Calculated properties

Q: What does DFT (r2SCAN) give for BaPd3Sb5 (P6/mmm)?
A: The mass per unit volume is 7.40 g/cm3, the energy relative to competing phases is 186 meV atom⁻¹, the cohesion energy is 3.44 eV/atom and the Fermi-level density of states is 0.52 per eV per atom.